Simulation summary

With r2SCAN meta-GGA, we obtain for Mg4SnBi in C2/c an absorption of a small sphere in water (400 to 700 nm) of 10 μm²/μm³ and an absorption of a small sphere in water (700 to 1350 nm) of 5.3 μm²/μm³.

With HSE06 hybrid DFT, we obtain for Ge on B's site in BiB3O6 in Pca21 (site 4a at 0.0 0.82 0.08) a transition level above valence band (+1/-1) of 4.08 eV and a transition level below conduction band (+1/-1) of 1.29 eV.

With r2SCAN meta-GGA, we obtain for Al2CuIr2NiZr2 in P-4m2 a bulk modulus of 185 GPa.

With r2SCAN+rVV10, we obtain for BeSb2Sn in I-42d a lattice thermal conductivity along a at 300 K by the Boltzmann equation in r2SCAN of 21.05 W/(m K), a lattice thermal conductivity along b at 300 K by the Boltzmann equation in r2SCAN of 21.05 W/(m K), a lattice thermal conductivity along c at 300 K by the Boltzmann equation in r2SCAN of 18.41 W/(m K), a free path beyond which half of the heat is carried at 300 K by the Boltzmann equation in r2SCAN of 663.9 nm, a mean lattice thermal conductivity with one isotope of each element at 300 K by the Boltzmann equation in r2SCAN of 20.73 W/(m K) and a share of the heat-carrying phonons' scattering that is by four-phonon collisions in r2SCAN with dispersion forces at 300 K of 7.5 %.

Calculations on a neutral scandium vacancy (V_Sc) in HfPdPtSc in F-43m (32-atom host supercell, chemical potentials taken from the elemental phases) with r2SCAN-L (remark: doubtful: it includes the strain energy of another functional's geometry) yield a defect formation energy of 1.8 eV.

With r2SCAN meta-GGA, we obtain for Na2S3U in C2/m an elastic constant (C11) of 84.2 GPa, an elastic constant (C12) of 28.7 GPa, an elastic constant (C13) of 21.4 GPa, an elastic constant (C22) of 85.2 GPa, an elastic constant (C23) of 21.5 GPa and an elastic constant (C33) of 61.0 GPa.

With r2SCAN meta-GGA, we obtain for Au2Ba3In in P4/mmm an elastic constant (C11) of 48.2 GPa, an elastic constant (C12) of 22.2 GPa, an elastic constant (C13) of 23.0 GPa, an elastic constant (C33) of 49.9 GPa, an elastic constant (C44) of 15.6 GPa and an elastic constant (C66) of 17.8 GPa.

With GW (G₀W₀@r2SCAN), we obtain for tialite (dialuminium titanium pentaoxide) a computed widest gap near the Fermi level of 5.660 eV and a computed gap between filled and empty levels of 5.660 eV.

With r2SCAN with HSE06 band edges, we obtain for CaSr on amorphous ZrO2 (remark: a learned potential made the glass; doubtful) a hole barrier of 4.369 eV.

Calculations on Os2Si3 in Pbcn with r2SCAN + SOC yield a r2SCAN gap with the coupling of 0.86 eV. When it is measured, the band gap is 2.3 eV (orthorhombic).

Calculations on BBaPRu2 in I4mm with r2SCAN meta-GGA yield an interband ε2 (0.5 eV) of 8.8, an interband ε2 (0.75 eV) of 9.7, an interband ε2 (1 eV) of 15, an interband ε2 (1.25 eV) of 27, an interband ε2 (1.5 eV) of 15 and an interband ε2 (2 eV) of 11.

With HISS, we obtain for ordered K1.5Rb0.5AgSb in Pm a computed smallest direct gap of 2.010 eV.

With r2SCAN meta-GGA, we obtain for LaSi (lanthanum monosilicide) in Cmcm an elastic constant (C11) of 119 GPa, an elastic constant (C12) of 37.2 GPa, an elastic constant (C13) of 53.7 GPa, an elastic constant (C22) of 88.9 GPa, an elastic constant (C23) of 40.3 GPa and an elastic constant (C33) of 139 GPa.

Calculations on C10H12CuN8O in P-1 with r2SCAN+rVV10 yield a quadrupole coupling size (O) of 8.78 MHz and a highest NQR line (O) of 2.45 MHz.

Calculations on LiNaO3Pb in C2/m with r2SCAN shifted to the HSE06 gap yield an onset of direct absorption at 1 per μm of 3.20 eV, a computed onset above band gap of 0.40 eV, an onset of direct absorption at 10 per μm of 3.63 eV, a direct absorption at 589 nm of 0.00 per μm and an efficiency of an ideal solar cell 0.5 μm thick by direct absorption of 2.7 %.

With r2SCAN meta-GGA, we obtain for Al2GaRh3 in P4/mmm an electrons per atom (filled shells, Al 3p) of 2.0 and a band centre from the Fermi level (filled shells, Al 3p) of -4.93 eV.

With r2SCAN+rVV10, we obtain for K3PaPb2S6 in C2/m (temp. 300 K) a lattice thermal conductivity within one 100 nm grain (a) of 1.2 W/(m K), a lattice thermal conductivity within one 100 nm grain (b) of 1.1 W/(m K) and a lattice thermal conductivity within one 100 nm grain (c) of 0.78 W/(m K).

With r2SCAN shifted to the HSE06 gap, we obtain for Mg2O7SrTi2 in Imm2 an onset of direct absorption at 1 per μm of 4.65 eV, a computed onset above band gap of 0.88 eV, an onset of direct absorption at 10 per μm of 4.81 eV, a direct absorption at 589 nm of 0.00 per μm and an efficiency of an ideal solar cell 0.5 μm thick by direct absorption of 0.0 %.

Calculations on Na5CrCl8 in Cmmm with r2SCAN+U+rVV10 yield a magnetisation of 0.11 T.

Calculations on the (001) surface of TaNbC2 in I41/amd (6.7 Å film) with DFT (PBEsol) yield a density of states within about 0.2 eV of the Fermi level of 0.385 states/eV per atom.

Calculations on the Sc2O2S(0001) (P6_3/mmc)/Ge(111) (Fd-3m) heterointerface with r2SCAN+rVV10 with HSE06 band edges yield a valence offset (film less substrate) of -2.17 eV and a conduction offset (film less substrate) of 0.398 eV.

With r2SCAN meta-GGA, we obtain for Al2BaGaZn in I4mm a field gradient Vzz (Al) of -1.99 ×10²¹ V/m², a field gradient's asymmetry (Al) of 0.10, a quadrupole coupling size (Al) of 7.05 MHz and a highest NQR line (Al) of 2.11 MHz.

With AFQMC on cohesion (with the RPA's size correction), we obtain for MgBe2S3 in Cc a cohesive energy by AFQMC of 4.34 eV per atom and a share of the cohesive energy that comes from correlation of 28 %.

With r2SCAN meta-GGA, we obtain for HfNa2O8P2 in P-3 an electrons per atom (filled shells, Hf 5d) of 1.7, a band centre from the valence band top (filled shells, Hf 5d) of -3.98 eV, an electrons per atom (filled shells, P 3p) of 1.1, a band centre from the valence band top (filled shells, P 3p) of -4.78 eV, an electrons per atom (filled shells, O 2p) of 5.0 and a band centre from the valence band top (filled shells, O 2p) of -2.48 eV.